| formula | symmetry | case | functional | result |
|---|---|---|---|---|
| Fm-3m PbSe(110) on Pnnm FeP2(010), fit 2 | - | - | r2SCAN+rVV10 with HSE06 band edges | VBO (PbSe relative to FeP2) 0.738 eV; CBO (PbSe relative to FeP2) -0.565 eV |
| Cu(111) on a Ni(111) substrate | - | - | r2SCAN+rVV10 | work of separation per unit area 4.25 J m⁻²; shortest distance across the interface 2.49 Å; contact potential across the interface 0.08 eV |
| Eu3FeO6 | Cmc2_1 | - | r2SCAN+U shifted to the HSE06 gap | direct absorption onset at α = 1 μm⁻¹ 3.32 eV; calculated optical absorption onset relative to Eg 0.13 eV; direct absorption onset at α = 10 μm⁻¹ 3.39 eV; optical absorption coefficient for vertical transitions at a wavelength of 589 nm 0.00 per μm; ideal solar cell efficiency for a 0.5 μm thick absorber with direct absorption only 2.1 % |
| BaPdZn2Ga | Imm2 | at 2 GPa | rev-vdW-DF2 | density of states N(E) averaged over approximately EF ± 0.2 eV 0.499 states/eV per atom |
| V3Sb(PO4)6 | P1 | - | r²SCAN | electron effective mass 27.00 m_0 |
| Mn3O4F2 | P-1 | - | r2SCAN+U | stiffness coefficient c45 37.3 GPa; stiffness coefficient c46 11.3 GPa; stiffness coefficient c56 32.7 GPa |
| MgHgSe2 | Pna2_1 | - | HSE06 | electronic contribution to the dielectric constant 6.01; index of refraction (n) 2.45; birefringence Δn 0.028; below-gap reflectance 0.177; αe 16.4 Å³ per formula unit |
| chalcopyrite copper gallium ditelluride | I-42d | Te 3d level, reference: NiTe2, in space group 164 | r²SCAN | binding energy with respect to the top of the valence band 573.08 eV; core-level shift 0.46 eV; initial-state shift -0.36 eV; final-state relaxation component of ΔBE 0.82 eV |